Computed values

r2SCAN meta-GGA run on PtFeV₂ (space group P4/mmm) finished: electrons per atom (filled shells, V 3d) = 3.9, band centre from the Fermi level (filled shells, V 3d) = -2.02 eV, electrons per atom (filled shells, Fe 3d) = 6.7, band centre from the Fermi level (filled shells, Fe 3d) = -2.82 eV, electrons per atom (filled shells, Pt 5d) = 8.9, band centre from the Fermi level (filled shells, Pt 5d) = -4.43 eV
DFT (PBEsol) run on Zr₃NbC₂N₂ (space group Cmmm) finished: volume = 12 Å³/atom
r2SCAN+rVV10 run on ScCuTlCl₆ (space group C2) finished: electron density of states mass = 13 m_e, effective density of conduction states at 300 K = 1.1e+21 per cm³, distance to the next conduction band of its spin = 2.46 eV, hole mass = 4.2 m_e, hole density of states mass = 4.7 m_e, effective density of valence states at 300 K = 2.6e+20 per cm³
r2SCAN meta-GGA run on Al₂IrCoBe₈ (space group P4̄m2), at 3 GPa finished: volume = 9 Å³/atom
r2SCAN meta-GGA run on Ca2Pt4Al3Ge (space group P-4m2) finished: resistivity times mean free path along worst axis = 33.5 ×10⁻¹⁶ Ω m²
r2SCAN+U run on MnZnSrF₆ (space group P312) finished: formation energy = -3.2 eV/atom
r2SCAN meta-GGA run on In₄Ni₂Dy₅ (space group Pbam) finished: bulk modulus = 73 GPa
SevenNet-0+D3(BJ) (machine-learned potential) run on InPO4 (space group I41/amd) finished: lowest optical phonon at the zone centre (negative if imaginary) = 102.8 cm⁻¹
r2SCAN with spin–orbit coupling run on Ga₂TeSe₂ (space group Cc) finished: undoped conductivity over relaxation time (900 K) = 0.00036 ×10¹⁸ per Ω m s
r2SCAN meta-GGA run on Pd₂La₅O₁₂ (space group C2/m) finished: mean phonon frequency = 301 cm-1, Debye temperature of the mean phonon frequency = 578 K, widest phonon gap = 0 cm-1, zero point energy = 56.0 meV/atom, isochoric specific heat at 298 K = 0.354 J/(g K)
r2SCAN+rVV10 run on Sn(100) on V-ended V3Si(001) (A15 structure) finished: work of separation = 2.62 J/m², work of adhesion (at most twice the metal's surface energy) = 1.19 J/m², contact angle = 0 degrees, spacing = 1.48 Å
r2SCAN meta-GGA run on Cs2Li2TiO4 (space group P-1) finished: static dielectric constant = 10